Within r²SCAN, the (211) cubic Fe₅Co₃ surface (space group Im-3m, No. 229) is found to have a surface energy γ of 2.91 J/m².
layered double perovskite La₂CuSnO₆ was studied in HSE, where its theoretical VBM–CBM gap equals 3.30 eV.
tetragonal MgMnAu₂ (space group P4/mmm, No. 123) was studied in r²SCAN, where its atomic volume equals 16.9 Å3/atom.
rhombohedral LiBiSeS (space group R3m, No. 160) was studied in r²SCAN, where its electron effective mass in the ab plane equals 0.19 m_e and its effective mass of electrons along the crystallographic c axis equals 2.2 m_e.
Within HSEsol, monoclinic HfVI₆ (space group C2/m, No. 12) ((0001) biaxial strain, ε = -0.75%) is found to have a theoretical VBM–CBM gap of 2.35 eV.
Within r²SCAN, orthorhombic HfZr₂NiRh₂Al₃ (space group Amm2, No. 38) is found to have a 5d-projected electron count per Hf site in the occupied bands of 2.9, a barycentre of the filled part of the Hf 5d band referenced to the Fermi energy of -2.66 eV, a 4d-projected electron count per Zr site in the occupied bands of 3.0, a barycentre of the filled part of the Zr 4d band referenced to the Fermi energy of -2.49 eV, a 3d-projected electron count per Ni site in the occupied bands of 8.9 and a barycentre of the filled part of the Ni 3d band referenced to the Fermi energy of -2.30 eV.
As measured, FeV2O4 (Fd-3m) has a saturation moment per atom of 0.279 μB (spinel). cubic FeV₂O₄ (space group Fd-3m, No. 227) was studied in r2SCAN+rVV10 (remark: in its own antiferromagnetic order), where its magnetic moment per atom equals 0.00 Bohr magnetons per atom.
Within r²SCAN, tetragonal Mg₅Hf₃ (space group P4/mmm, No. 123) is found to have a plasma energy ħω_p of 3.92 eV, an rms band velocity at the Fermi level of 4.29 ×10⁵ m/s, a ρ·λ of 17.0 ×10⁻¹⁶ Ω m², a minimum unscreened plasma frequency of 3.25 eV, an ωp,max of 4.22 eV and a resistivity–mean free path product along the best axis of 16.0 ×10⁻¹⁶ Ω m².
Within r²SCAN, the (103) surface of SrInSn4 (space group Immm) is found to have a surface energy γ of 0.40 J/m².
TiSnSe3 (space group P21/m) was studied in r2SCAN+rVV10, where its mean Bader charge on titanium atoms equals 1.69 e, its mean Bader charge on tin atoms equals 0.99 e and its mean Bader charge on selenium atoms equals -0.89 e.
Within r2SCAN+U, triclinic AgFeF₅ (space group P-1, No. 2) is found to have a shear modulus of 23 GPa and a tensile modulus of 57 GPa.
As measured, ZrTiO4 (Pbcn) has a refractive index of 2.2 (film, at 500 nm). Within r²SCAN, triclinic zirconium titanate (ZrTiO₄) (space group P1, No. 1) is found to have an electronic dielectric constant of 5.57, an ε_ionic of 23.8, an optical refractive index of 2.36, an optical birefringence of 0.149, a normal-incidence reflectance below the band gap of 0.164 and an αel of 9.50 Å³ per formula unit.
Within r²SCAN, Cm(CN2)Cl (space group P21/m) is found to have a theoretical direct gap Eg^dir of 3.41 eV.
Within r2SCAN+rVV10, rhombohedral InSnTe (space group R-3m, No. 166) is found to have an energy above hull (E_hull) of 16 meV atom⁻¹, a cohesive energy of 3.15 eV atom⁻¹, a crystal density of 5.58 g/cm^3 and a formation energy with SOC of -0.275 eV atom⁻¹.
Within r2SCAN+rVV10 with HSE06 band edges, Cᵢ in trigonal Sc₂CF₂ (space group P-3m1, No. 164) (growth conditions giving the lowest defect formation energy) is found to have a defect formation energy at mid-gap of 2.54 eV.
Within r²SCAN, Gd2Co3Ga9 (space group Cmcm) is found to have a mean Bader charge on gadolinium atoms of 1.42 e, a mean Bader charge on cobalt atoms of -0.54 e and a mean Bader charge on gallium atoms of -0.14 e.
monoclinic La₇LuNb₂₄O₇₂ (space group Cm, No. 8) was studied in HSE, where its theoretical fundamental gap including spin–orbit effects equals 3.30 eV.
a palladium(110)/Th₂N₂Te(103) junction was studied in r2SCAN+rVV10 (remark: this method failed a lab check: work of separation), where its work of separation equals 2.28 J/m².
Y2BiTe4 (space group Imma) was studied in r2SCAN+rVV10, where its lowest plasma energy Ep over electric-field directions equals 3.38 eV, its median-to-maximum ratio of the plasma frequencies along the three principal axes equals 0.99, its solar absorptivity of a planar surface equals 52 %, its light transmittance τv of a layer of thickness 10 nm under daylight illumination equals 50 %, its plasmonic figure of merit −ε′/ε″ at 633 nm equals 0.00 and its reflectance at 633 nm equals 29 %.
orthorhombic Ba₃In₂Sn₃ (space group Cmcm, No. 63) was studied in r²SCAN, where its principal component of the electric field gradient at the indium site equals 2.71 ×10²¹ V/m², its indium electric field gradient (EFG) asymmetry parameter equals 0.75, its unsigned quadrupole coupling constant (QCC) of In equals 50.6 MHz and its highest In NQR frequency equals 8.03 MHz.
Within r2SCAN+rVV10 with HSE06 band edges, O(Cl) in tetragonal aurous chloride (AuCl) (space group I4₁/amd, No. 141) is found to have a zero-phonon energy for electron capture at a centre of charge 0 of 1.24 eV, a lattice reorganization energy λ (e⁻ capture, initial q = 0) of 0.10 eV, a photoluminescence peak energy for radiative recombination of a conduction-band electron with the defect in charge state 0 of 1.15 eV and a luminescence band width at 300 K for capture of an electron by the defect with charge 0 of 0.17 eV.
Within r²SCAN, LaPtGe (space group I41md) is found to have an atomic volume of 23.1 Å3/atom.
Within r²SCAN, triclinic La₃YSi₄O₁₃ (space group P-1, No. 2) is found to have an atomic volume of 13.5 Å3/atom.
Li4Co3O7 (space group P-1) was studied in r2SCAN+U, where its energy above hull (E_hull) equals 7 meV atom⁻¹ and its crystal density equals 4.72 g/cm^3.